| Crystal | Space group | Theory | Heat of formation [eV/atom] |
|---|---|---|---|
| K2LiRhCl6 | Fm-3m, #225 | r2SCAN+rVV10 | -1.7 |
| LiCu3ZrSe4 | P-43m, #215 | r2SCAN+rVV10 | -0.8 |